Calculated properties

Compound & Symmetry & Case & Method & Result \\
\hline
Li₄GeO₄ (lithium orthogermanate) & Cmcm, No. 63 & Fe at the Li position (FeLi), 8g site at (0.15, 0.27, 0.25), under growth conditions most favorable to the defect & r2SCAN with HSE06 band edges & formation energy with Fermi level at valence band top (charge +3) -3.17 eV; formation energy with Fermi level at valence band top (charge +2) -4.03 eV; formation energy with Fermi level at valence band top (charge +1) -2.12 eV; formation energy with Fermi level at valence band top (charge 0) 2.37 eV; formation energy with Fermi level at valence band top (charge -1) 7.99 eV; formation energy with Fermi level at valence band top (charge -2) 13.93 eV \\
Mg₂CdZn₂S₅ & I4̄m2, No. 119 & - & r²SCAN & distance to the next valence band 0.00 eV \\